Computed values

We ran r2SCAN meta-GGA on CaZrNi2As2 [P63/mmc, No. 194] and found that its ΔSC is 0.032 meV, its London penetration depth λL is 69 nm, its coherence length is 2100 nm, its electronic specific heat coefficient γ including electron-phonon enhancement is 7.4 mJ/(K² mol of formula units), its density of states at the Fermi level for both spins is 0.37 per eV per atom and its plasma frequency is 3.4 eV. When delta-AuSn is calculated with r2SCAN meta-GGA, the ΔSC is 0.11 meV, the London penetration depth λL is 33 nm, the coherence length is 1500 nm, the electronic specific heat coefficient γ including electron-phonon enhancement is 2.4 mJ/(K² mol of formula units), the density of states at the Fermi level for both spins is 0.32 per eV per atom and the plasma frequency is 7.4 eV.